Calculated properties

At the r²SCAN level, Ca3Mg9Pd2 (Immm) shows a nearest neighbours (Mg–Pd) of 2.73 Å, a nearest neighbours (Mg–Mg) of 2.88 Å, a nearest neighbours (Ca–Pd) of 3.01 Å and a nearest neighbours (Ca–Mg) of 3.33 Å. At the r2SCAN+rVV10 level, C34H26 (P-1) shows a nearest neighbours (C–H) of 1.08 Å and a nearest neighbours (C–C) of 1.35 Å. At the r²SCAN level, Na3P3O6N3H3·H2O (C2) shows a nearest neighbours (O–H) of 0.98 Å, a nearest neighbours (N–H) of 1.02 Å, a nearest neighbours (P–O) of 1.50 Å and a nearest neighbours (Na–O) of 2.27 Å. According to r²SCAN, Zr3Rh2Cu (P4/mmm) has a nearest neighbours (Zr–Cu) of 2.83 Å and a nearest neighbours (Zr–Rh) of 2.83 Å.